{"formula": "BaRh(SO4)2", "sg": "P-1", "xc": "DFT-r2SCAN", "energy above the hull (EAH) [meV/atom]": 74, "cohesive energy [eV per atom]": 4.73, "theoretical density [g cm⁻³]": 4.23}
{"formula": "Sc₂SrSe₄", "sg": "Cmcm, #63", "xc": "r2SCAN+rVV10 shifted to the HSE06 gap", "refractive index extrapolated to infinite wavelength": 2.71, "optical permittivity ε_opt": 7.32, "real refractive index (589 nm)": 3.07, "optical anisotropy Δn in the long-wavelength limit": 0.055, "Δn at 589 nm": 0.064, "lowest photon energy with direct absorption coefficient α_dir ≥ 1 μm⁻¹ [eV]": 2.01}
{"formula": "antiperovskite Ni₃MgC", "xc": "vdW-DF-cx", "ΔEf [eV per atom]": -0.2}
{"formula": "CaBi2SnO6", "sg": "R3", "case": "neutral O vacancy (3-fold site), 40-atom cell, from the pure elements", "xc": "SevenNet-0 (machine-learned potential)", "formation enthalpy [eV]": 3.6}
{"formula": "InAu₄Ge", "sg": "C2/m, #12", "xc": "DFT-r2SCAN", "nearest-neighbour bond length d(Au–Ge) [Å]": 2.48, "nearest-neighbour bond length d(Au–In) [Å]": 2.77}
{"formula": "Zn₃S₂Te", "sg": "I-4m2, #119", "case": "under uniaxial strain of -1% in the [001] direction", "xc": "PET-OMat-S (machine-learned potential)", "directionally averaged lattice thermal conductivity κL at room temperature [W/m·K]": 8.891, "κL perpendicular to c at room temperature [W/m·K]": 10.15, "mean κ_lat of the monoisotopic crystal at room temperature [W/m·K]": 9.231}
{"formula": "SrSiO3", "sg": "Pm-3m", "case": "+1.5% uniaxial strain along [110]", "measured": "unstrained SrSiO3 (monoclinic, C2/c): density = 3.65 g/cm³", "xc": "DFT-r2SCAN", "theoretical density [g cm⁻³]": 5.484, "mean nearest-neighbour distance [Å]": 1.984, "shortest bond length from Sr to its first coordination sphere [Å]": 2.591, "largest Sr–ligand distance in the first coordination shell [Å]": 2.629, "average strain perpendicular to the loading direction [%]": -0.292}
{"formula": "BaSrBi2O2S3", "sg": "Cm", "xc": "HSE12s", "V/N [A^3/atom]": 24}
{"formula": "IrRu₅W₂", "sg": "I4/mmm, #139", "xc": "DFT-r2SCAN", "reflectance (λ = 450 nm) [%]": 66, "reflectance (λ = 550 nm) [%]": 66, "reflectance (λ = 633 nm) [%]": 66, "reflectance (λ = 650 nm) [%]": 67}
{"formula": "SrSnS2", "sg": "Cm", "xc": "r2SCAN+rVV10", "theoretical density [g cm⁻³]": 4.29}
{"formula": "MnLiRb₂H₆", "sg": "P-3m1, #164", "xc": "DFT-r2SCAN", "theoretical density [g cm⁻³]": 2.70, "energy above the lowest-energy combination of other phases [meV/atom]": -22, "cohesive energy [eV per atom]": 2.32}
{"formula": "Sc2(SO4)3", "sg": "R-3c", "xc": "r2SCAN with spin–orbit coupling", "spin splitting ΔEVB [meV]": 0.00, "spin-splitting parameter α of the valence band [eV Å]": 0.00, "spin-orbit-induced spin splitting in the conduction band [meV]": 0.00, "k-linear conduction-band spin-splitting coefficient [eV Å]": 0.00}
{"formula": "LaMg3Rh", "sg": "P21/m", "xc": "DFT-r2SCAN", "ΔEf [eV per atom]": -0.4}
{"formula": "NaCl(110)/CuInS₂(110) interface", "xc": "r2SCAN+rVV10 with HSE06 band edges", "VBM of the film relative to the substrate [eV]": -3.08, "CBM of the film relative to the substrate [eV]": 2.42}
{"formula": "PtZnAs", "sg": "F-43m, #216", "xc": "DFT-PBEsol", "lowest zone-centre optic mode frequency (negative when imaginary) [cm⁻¹]": 135.9, "electron mean free path at room temperature [nm]": 3.641}
{"formula": "BiCeCl₆", "sg": "C2/m, #12", "xc": "r2SCAN+rVV10", "effective electron mass m*e (∥ [10−1]) [m_e]": 1.5, "effective electron mass m*e (∥ [101]) [m_e]": 16}
{"formula": "MnBr₂", "sg": "C2/m, #12", "measured": "MnBr2 (CdI2 type, P-3m1): ordered moment = 5 μB (for Mn)", "xc": "r2SCAN+D3(BJ)", "direction-averaged hole mass mh (harmonic mean) [m_e]": 1.028, "largest atomic spin magnetic moment [μ_B]": 4.596}
{"formula": "K-phase YSiO₂N", "sg": "C2/c, #15", "case": "point defect Mg_{Y}, Wyckoff 4e, x = 0, y = 0.01, z = 0.25", "xc": "DD-RSH-CAM", "remark": "further charges may be stable; By its imaginary polar vibration the perfect crystal would distort at 0 K, and these numbers are for the undistorted form", "E(0/-) - E_VBM [eV]": 2.19, "E_CBM - E(0/-) [eV]": 4.92}
{"formula": "Cd₆S₅Se", "sg": "R3m, #160", "xc": "DFT-r2SCAN", "lowest zone-centre optic mode frequency (negative when imaginary) [cm⁻¹]": 23.72, "directionally averaged lattice thermal conductivity κL at room temperature [W/m·K]": 7.436, "κL perpendicular to c at room temperature [W/m·K]": 7.865, "c-axis component of the lattice thermal conductivity tensor at room temperature [W/m·K]": 6.577, "mean κ_lat of the monoisotopic crystal at room temperature [W/m·K]": 7.680}
{"formula": "InAuS₂", "sg": "Pnma, #62", "xc": "r2SCAN+rVV10", "mean energy of the filled sulfur 3p states measured from the valence band edge [eV]": -3.04}
{"formula": "ordered Mg₀.₇₅Zn₀.₂₅Ge₂", "sg": "R-3m, #166", "xc": "DFT-HSE06", "calculated E_gap [eV]": 0.0}
{"formula": "Sr2Mn2SnO8", "sg": "C2/m", "case": "at 300 K", "xc": "r2SCAN+U", "50% thermal conductivity accumulation frequency [cm⁻¹]": 68, "90% thermal conductivity accumulation frequency [cm⁻¹]": 184}
{"formula": "Sn₂Au₃Sb₂", "sg": "C2/m, #12", "case": "(40-1) slab, Sn-terminated, with Au beneath", "xc": "r2SCAN+rVV10", "scalar surface stress ½ Tr f (positive if tensile) [N/m]": 1.0}
{"formula": "Ca₂BaSeO₆", "sg": "R-3, #148", "case": "(0001)-plane biaxial strain: +1%", "xc": "PET-OMat-S (machine-learned potential)", "total energy per atom referenced to zero strain [meV/atom]": 2.011, "direction-averaged in-plane stress σip (positive for tension) [GPa]": 2.085}